{"compound": "Mn4NiPt5", "space_group": "No. 47", "method": "r²SCAN", "electric field gradient V_zz at Ni [×10²¹ V/m²]": 7.78, "EFG asymmetry (Ni)": 0.86, "absolute value of the nuclear quadrupole coupling constant of nickel [MHz]": 30.5, "highest-frequency Ni NQR line [MHz]": 17.0}
{"compound": "LiSrPuBr6", "space_group": "No. 163", "method": "r2SCAN+rVV10", "energy above the ground-state hull [meV per atom]": 42, "cohesive energy [eV/atom]": 3.81, "mass density [g/cm^3]": 4.68, "formation energy with SOC [eV/atom]": -2.002}
{"compound": "zinc-blende ZnTe(110) on top of wolframite InNbO4(110)", "method": "r2SCAN+rVV10", "work of separation [J m-2]": 0.524, "shortest distance across the interface [Å]": 1.91, "dipole-induced potential shift at the interface [eV]": 0.0376}
{"compound": "AlNb3O6", "space_group": "No. 182", "method": "r2SCANh, of the electrons alone, at long wavelengths", "birefringence Δn": 1.370, "index of refraction": 2.934}